Ba7Pd3Sr (Cm) by r2SCAN+rVV10 → vertical distance between the top and bottom atoms of a layer 3.42 Å, d_interlayer (bulk) 7.48 Å, min. interlayer contact length 4.71 Å
GaGeSbSe (P3m1) by r2SCAN+rVV10 → vertical distance between the top and bottom atoms of a layer 4.75 Å, relaxation strain of the exfoliated layer -0.5 %, d_interlayer (bulk) 8.05 Å, min. interlayer contact length 4.03 Å
NiPdTe2 (Immm) by r2SCAN+rVV10 → vertical distance between the top and bottom atoms of a layer 3.52 Å, d_interlayer (bulk) 6.10 Å, min. interlayer contact length 3.78 Å